Simulation summary

According to r2SCAN meta-GGA, orthorhombic AlIrY in Pnma, #62 has a theoretical density of 8.93 g/cm^3, an energy relative to competing phases of -22 meV/atom, a cohesive energy of 5.96 eV atom⁻¹ and a density of states at the Fermi energy of 0.55 per eV per atom.